Simulation summary

- Ti3Cr2C2N3 (space group I4mm): PBEsol net moment 0.33 μB/atom
- orthorhombic LaScO3 (space group Pnma), (010) surface, ending in half a plane of LaO over O: r2SCAN surface energy 1.91 J/m2